Calculated properties

With DFT (r2SCAN), we obtain for ScMnRu (Imma, #74) a convex hull distance ΔE_hull of 6 meV/atom, a cohesive energy per atom of 4.90 eV/atom, a N(EF) of 0.71 per eV per atom, a bare electronic specific heat coefficient γ of 5.04 mJ/(mol K²) and a crystal density of 6.88 g/cm^3.